Calculated properties

When Mn2FeAl3 [P-3m1, #164] is calculated with PBEsol, the net spin moment is 0.70 Bohr magnetons per atom. We ran r2SCAN with HSE06's shift on Ga6Ge13Sb28Te53 glass (remark: a learned potential made the glass; this method failed a lab check: Tauc gap, between like materials) and found that its theoretical Tauc-plot optical bandgap is 0.512 eV. When KScGe2Cl8 [P-1] is calculated with r2SCAN+rVV10, the ⟨V_Bader⟩(K) is 21.2 Å³, the ⟨V_Bader⟩(Sc) is 9.7 Å³, the ⟨V_Bader⟩(Ge) is 20.6 Å³ and the ⟨V_Bader⟩(Cl) is 30.8 Å³. When electron carriers in HgTiO3 [R-3c, #167] is calculated with HSE06+SOC, the highest power factor normalised by the relaxation time at 300 K is 3.0 ×10¹⁰ W/(m K² s), the highest power factor normalised by the relaxation time at 600 K is 11 ×10¹⁰ W/(m K² s) and the highest power factor normalised by the relaxation time at 900 K is 29 ×10¹⁰ W/(m K² s). When N on Sb's site in AlSb [F-43m] is calculated with r2SCAN+rVV10 with HSE06 band edges, the number of unpaired spins in charge state 0 is 0.00, the number of unpaired spins in charge state -1 is 1 and the number of unpaired spins in charge state -2 is 0.00. We ran r2SCAN+U on Ni6(P3O10)(P2O7)2 [P2_1/m, #11] (remark: the magnetic order is undecided) and found that its maximum local magnetic moment is 1.76 μB, its magnetization is 0.34 T, its abs(P(E_F)) is 2 % and its FM stabilisation energy against the most favourable competing order is -1 meV per magnetic atom. When MnNi14Cu [P4/mmm, #123] is calculated with r2SCAN+SOC, the spin magnetisation is 0.89 T. We ran r²SCAN on PtAu4 [I4/m, #87] and found that its ratio of absorption cross-section to particle volume for a small sphere suspended in water at wavelengths of 400 to 700 nm is 21 μm²/μm³ and its ratio of absorption cross-section to particle volume for a small sphere suspended in water at wavelengths of 700 to 1350 nm is 5.8 μm²/μm³. When a film of Te(10-10) (P3_121) on RuSb2(010) (Pnnm), lattice match 2 is calculated with r2SCAN+rVV10, the work of separation is 0.812 J m⁻², the shortest film–substrate distance is 2.59 Å and the interface dipole is -0.348 eV. When Ba6O5Se [C2/m] is calculated with r²SCAN, the energy above the ground-state hull is 96 meV/atom, the cohesion energy is 5.01 eV/atom and the ρ is 5.72 g/cm3. When Li2SrSnSe4 [I-42m, #121] is calculated with r²SCAN, the electronic part of the relative permittivity at the r²SCAN level is 5.39. We ran r2SCAN+rVV10 on BN [P6_3/mmc, #194] (remark: has imaginary modes) and found that its most negative phonon frequency is -48 cm-1, its max. phonon frequency is 1618 cm-1 and its highest longitudinal-optic mode frequency at the Brillouin zone centre is 1618 cm-1. Experiment gives BN (cubic, zinc blende, F-43m) a zone-centre LO phonon of 1305 cm⁻¹ (298 K, Raman scattering). We ran r2SCAN with HSE06 band edges on the N vacancy in antiperovskite Mg3BiN (in the growth that favours it most) (remark: further charges may be stable) and found that its defect formation energy at the valence band maximum (q = +3) is 0.11 eV, its defect formation energy at the valence band maximum (q = +2) is -0.80 eV, its defect formation energy at the valence band maximum (q = +1) is -0.68 eV and its defect formation energy at the valence band maximum (q = 0) is 0.58 eV. When YTaGe [P4/nmm, #129] is calculated with r²SCAN, the formation energy per atom is -0.70 eV/atom. When Pa2MoO6 [I4/mmm] is calculated with r²SCAN, the formation energy per atom is -3.17 eV/atom. When La4Ni2GaGe4 [C2/m, #12] is calculated with r²SCAN, the cell volume per atom is 22.2 Å³/atom.